perturbation theory (r²SCAN) predicts that Cs₂LiBi in P6₃/mmc, no. 194 (temperature: 600, bands: hse06, carriers: holes, doping: 19) has an electronic dielectric constant supplied to AMSET of 6.9.